{"compound": "CdCl3FK2", "space_group": "Immm", "method": "r2SCAN+rVV10", "hole mass (along b) [m_e]": 0.56, "hole mass (along a) [m_e]": 4.1, "hole mass (along c) [m_e]": 26}
{"compound": "TiMoCo", "space_group": "Imm2", "method": "vdW-DF-cx", "density of states within about 0.2 eV of the Fermi level [states/eV per atom]": 1.101, "mean Fermi velocity [10⁵ m/s]": 2.414}
{"compound": "RbSc5Te8", "space_group": "C2/m", "system": "electrons as charge carriers", "method": "HSE06+SOC", "Seebeck coefficient at 600 K (doping 1e+18 per cm³) [μV/K]": -625, "Seebeck coefficient at 600 K (doping 1e+19 per cm³) [μV/K]": -436, "Seebeck coefficient at 600 K (doping 1e+20 per cm³) [μV/K]": -243, "Seebeck coefficient at 600 K (doping 1e+21 per cm³) [μV/K]": -78}
{"compound": "In4P6S18", "space_group": "P2_1/c", "method": "r2SCANh", "calculated band gap [eV]": 2.53}
{"compound": "antiperovskite Ca3BiN", "space_group": "Pm-3m", "method": "r2SCAN shifted to the HSE06 gap+SOC", "refractive index at long wavelengths": 3.10, "electronic permittivity": 9.60, "refractive index at 589 nm": 3.38, "onset of direct absorption at 1 per μm [eV]": 0.73, "calculated onset above band gap [eV]": 0.02, "onset of direct absorption at 10 per μm [eV]": 1.87}
{"compound": "Bi2O6Sr", "space_group": "P-31m", "system": "+3% strain applied along the [11-20] axis", "method": "GW (G0W0@r2SCAN)", "onset of strong absorption (10 per μm) [eV]": 3.572, "reflectance at 589 nm [%]": 12.23, "refractive index at 589 nm": 2.076, "extinction coefficient at 589 nm": 0.000, "refractive index at 193 nm": 2.046, "extinction coefficient at 193 nm": 0.594}
{"compound": "Nb4Si5V2", "space_group": "Ibam", "method": "DFT (r2SCAN)", "field gradient Vzz (V) [×10²¹ V/m²]": -4.66, "field gradient's asymmetry (V)": 1, "quadrupole coupling size (V) [MHz]": 5.85, "highest NQR line (V) [MHz]": 1.12}
{"compound": "211 MAX phase vanadium aluminium carbide", "system": "-1% biaxial strain parallel to (10-10)", "method": "DFT-PBEsol", "volume [Å³/atom]": 11.5}
{"compound": "Zr2Ni on Si(001)", "method": "DFT (r2SCAN)", "interface energy [J/m²]": -0.94}
{"compound": "Bi2GeO5", "space_group": "C2/c", "system": "mobile holes (h⁺)", "method": "HSE06+SOC", "remark": "The holes are so heavy that they may hop rather than move in bands, which the calculation assumes", "Seebeck coefficient at 300 K (doping 1e+18 per cm³) [μV/K]": 750, "Seebeck coefficient at 300 K (doping 1e+19 per cm³) [μV/K]": 552, "Seebeck coefficient at 300 K (doping 1e+20 per cm³) [μV/K]": 354, "Seebeck coefficient at 300 K (doping 1e+21 per cm³) [μV/K]": 157}
{"compound": "amorphous Si36.36N18.18O45.45 (at.%)", "system": "Co_Si", "method": "hybrid DFT (HSE06)", "remark": "this method failed its lab check in oxides; a learned potential made the glass; HSE06 spreads holes too much in silica", "standard deviation over sites of the transition level above valence band (0/-1) [eV]": 0.45, "standard deviation over sites of the transition level above valence band (-1/-2) [eV]": 0.46}
{"compound": "Li2CuTaSe4", "space_group": "P-42m", "method": "hybrid DFT (HSE06)", "calculated least direct gap [eV]": 3.17, "calculated band gap with spin-orbit coupling [eV]": 2.74, "calculated least direct gap with spin-orbit coupling [eV]": 3.11}
{"compound": "Hf5N6V", "space_group": "C2/m", "method": "DFT (r2SCAN)", "bulk modulus [GPa]": 268}
{"compound": "Mg4O9Sb2", "space_group": "P-3c1", "system": "V_Mg, Wyckoff 4d, x = 1/3, y = 2/3, z = 0.31", "method": "r2SCAN with HSE06 band edges", "emission width at 300 K (electron capture at charge -1) [eV]": 0.70}
{"compound": "GaN", "space_group": "P63mc", "system": "Zn migration by the vacancy mechanism, wurtzite, on Ga's site, paired with a vacancy of Ga, charge -4", "method": "hybrid DFT (HSE06)", "remark": "The guest and the vacancy have formal charges of one sign, so they may repel, and be kept together only by the definition", "migration barrier (within the (0 0 1) plane) [eV]": 2.29, "top of the highest hop in which the guest moves [eV]": 1.83}
{"compound": "1L-ZnPS3/1L-MoSe2", "method": "r2SCAN+rVV10 with HSE06 band edges", "electron barrier from the lower sheet into the upper [eV]": 0.485}
{"compound": "Ho2Ni2Pb(1 1 0) slab", "space_group": "Cmmm", "system": "terminated by Ho over Ni", "method": "DFT (r2SCAN)", "surface energy [J/m2]": 1.34}
{"compound": "ScPd2Au6", "space_group": "C2/m", "method": "DFT (r2SCAN)", "elastic constant (C46) [GPa]": -1.2}
{"compound": "In2NiTi6", "space_group": "P-62m", "method": "DFT (r2SCAN)", "volume [Å³/atom]": 17.7}
{"compound": "La2GeWO8", "space_group": "I-4", "method": "DFT (r2SCAN)", "remark": "signs depend on the cell's orientation", "Pockels coefficient (r63) [pm/V]": -4.09, "Pockels coefficient (r41) [pm/V]": -3.79, "Pockels coefficient (r13) [pm/V]": -1.44, "Pockels coefficient (r51) [pm/V]": -0.62}
{"compound": "AgBa2MoO6(1 1 0) slab", "space_group": "C2/m", "system": "terminated by a half-occupied layer of Ag over BaO2", "method": "DFT (r2SCAN)", "surface energy [J/m2]": 0.68}
{"compound": "BrCl2GaPb", "space_group": "P2_1/m", "method": "hybrid DFT (HSE06)", "calculated band gap [eV]": 3.69}
{"compound": "CoMn2", "space_group": "C2/m", "method": "DFT (r2SCAN)", "states at the Fermi level [per eV per atom]": 0.59}
{"compound": "Cu7Ni", "space_group": "Fm-3m", "method": "DFT (r2SCAN)", "highest phonon energy [meV]": 33}